Within the RPA on formation and cohesion (on r2SCAN's orbitals), YPdPt6Al4 [I4/mmm] is found to have a random-phase-approximation (RPA) formation energy of -1.06 eV/atom and an atomisation energy per atom within the random phase approximation (RPA) of 5.57 eV/atom.